Computed values

Sr2Pd6Bi in C2/m by r2SCAN meta-GGA → elastic modulus c$_{46}$ -8.4 GPa
monoclinic AgIn$_5$Te$_8$ in C2 by r2SCAN+rVV10 → elastic modulus c$_{11}$ 51.9 GPa, elastic modulus c$_{12}$ 23.3 GPa, elastic modulus c$_{13}$ 10.4 GPa, elastic modulus c$_{22}$ 40.7 GPa, elastic modulus c$_{23}$ 23.2 GPa, elastic modulus c$_{33}$ 51.4 GPa